Calculated properties

Formula & Symmetry & System & Method & Result \\
\hline
Sn$_{6}$Ir$_{4}$Ba & I-42m & - & DFT-r2SCAN & ρλ along the worst axis 99.5 ×10⁻¹⁶ Ω m² \\
Ir$_{2}$MgGe$_{2}$ & P4/nmm & - & DFT-r2SCAN & volume-normalised absorption cross-section of a small spherical particle in water over 400–700 nm 17 μm²/μm³; volume-normalised absorption cross-section of a small spherical particle in water over 700–1350 nm 5.4 μm²/μm³ \\
Rb2NaZrOF5 & I4mm & - & DFT-PBEsol & single-crystal elastic constant C33 64.92 GPa; single-crystal elastic constant C44 21.97 GPa; polycrystalline Poisson's ratio ν (Hill average) 0.261; longitudinal acoustic velocity (polycrystalline average) 4.144 km s⁻¹; speed of sound (shear waves, polycrystal) 2.358 km s⁻¹; θ$_{D}$ from elastic constants 306.4 K \\
Ti$_{3}$La$_{2}$Na$_{2}$O$_{10}$ & I4/mmm & holes & HSE06+SOC & Seebeck coefficient at 300 K and a carrier concentration of 1e+18 cm⁻³ 739 μV K⁻¹; Seebeck coefficient at 300 K and a carrier concentration of 1e+19 cm⁻³ 541 μV K⁻¹; Seebeck coefficient at 300 K and a carrier concentration of 1e+20 cm⁻³ 348 μV K⁻¹; Seebeck coefficient at 300 K and a carrier concentration of 1e+21 cm⁻³ 173 μV K⁻¹ \\
BiSc$_{4}$S$_{2}$ & Cmcm & - & DFT-r2SCAN & free-carrier plasma energy without interband screening 2.10 eV; lowest bare plasma energy over all polarisations 1.76 eV; first (lowest) plasmon energy 17.19 eV; localised surface plasmon Q factor (−ε$_{1}$/ε$_{2}$) for 633 nm light 0.03; solar absorptance of an opaque sample 50 %; daylight transmission at 10 nm thickness 41 % \\
Y3ScS6 & P21/m & - & HSE06+SOC & undoped Seebeck coefficient along the best-conducting direction at 900 K -635 μV K⁻¹; thermoelectric power of the undoped crystal along its second-best conducting axis at 900 K 495 μV K⁻¹; S (undoped, third-best conducting axis, 900 K) -20 μV K⁻¹ \\
MnCu$_{2}$YSr$_{2}$O$_{7}$ & Ima2 & - & r²SCAN+U and PBEsol+U & highest LO frequency of the IR-active modes 700 cm^-1 \\
antiperovskite Mn3RhN & Pm-3m & neutral Mn vacancy, Mn-rich & DFT-r2SCAN & unrelaxed defect formation energy 2.10 eV; net moment change 3.8 μ_B \\
BaAuAl & P213 & - & DFT-r2SCAN & electron occupation of the 5p subshell per barium atom 6.0; centroid of the occupied Ba 5p PDOS (E$_{F}$ = 0) -14.02 eV; electron occupation of the 5d subshell per gold atom 9.7; centroid of the occupied Au 5d PDOS (E$_{F}$ = 0) -5.12 eV; electron occupation of the 3p subshell per aluminum atom 2.8; centroid of the occupied Al 3p PDOS (E$_{F}$ = 0) -2.12 eV \\
YMg3In2 & C2/m & - & DFT-r2SCAN & V/N 24.0 Å³ per atom \\
C2H14N2O16P4Sc2 & P2/c & - & r²SCAN+rVV10 & hole mass 8° off [101] 5.5 m_0; hole effective mass along [010] 7.8 m_0; hole mass 4° off [10−1] 43 m_0 \\
Fm-3m lead sulfide (100) covered by Fd-3m zinc gallate (100) & - & - & r²SCAN+rVV10 with HSE06 band edges & valence band discontinuity ΔE$_{v}$ (positive if higher in ZnGa$_{2}$O$_{4}$) -3.27 eV \\